Calculated properties

Task: estimate the r2SCAN result for SrNiGe2 (Cmcm).
Answer: elastic constant C44 56.6 GPa, elastic constant C55 38.4 GPa and elastic constant C66 48.5 GPa

Task: estimate the r2SCAN+rVV10 result for C₁₂H₁₂BN₈Tl (#2).
Answer: shear modulus of elasticity 7.1 GPa, Young's modulus E 18.1 GPa, Poisson ratio 0.28, calculated density 2.32 g/cm3, bulk modulus −V(∂P/∂V) 13.5 GPa and A^U 0.81

Q: What does r2SCAN give for Zn₃AuAg₂ (#69)?
A: The Ag 4d orbital occupancy per atom is 9.9, the centre of gravity of the occupied Ag 4d states with respect to the Fermi energy is -5.10 eV, the Au 5d orbital occupancy per atom is 9.8, the centre of gravity of the occupied Au 5d states with respect to the Fermi energy is -4.95 eV, the Zn 3d orbital occupancy per atom is 10 and the centre of gravity of the occupied Zn 3d states with respect to the Fermi energy is -7.79 eV.

Task: estimate the r2SCAN result for GaHfIr₂ (#139).
Answer: optical reflectivity R at 450 nm 50 %, optical reflectivity R at 550 nm 44 %, optical reflectivity R at 633 nm 54 % and optical reflectivity R at 650 nm 56 %

Task: estimate the r2SCAN+U result for WBaF₆ (#12).
Answer: energy above the convex hull 68 meV/atom and calculated density 5.79 g/cm3

Q: What does r2SCAN give for NiCo (#59)?
A: The worst-axis ρ0λ is 8.90 ×10⁻¹⁶ Ω m² and the degree of transport spin polarisation is 57 %.

Q: What does r2SCAN give for Hf₃AsN (#63)?
A: The σ_abs/V for a small spherical nanoparticle in water at λ = 400–700 nm is 16 μm²/μm³ and the σ_abs/V for a small spherical nanoparticle in water at λ = 700–1350 nm is 4.6 μm²/μm³.

Q: What does r2SCAN give for ZnYCsO₃ (#63)?
A: The Vzz at the Zn nucleus is -10.1 ×10²¹ V/m², the EFG asymmetry parameter η at the Zn site is 0.47, the unsigned quadrupole coupling constant (QCC) of Zn is 29.8 MHz and the highest-frequency Zn NQR line is 8.60 MHz.